Calculated properties

We ran GGA-PBEsol on RbO2 (rubidium hyperoxide) (space group I4/mmm) and found that its C13 is 4.80 GPa, its C33 is 82.75 GPa, its C44 is 0.86 GPa and its ν_H is 0.368.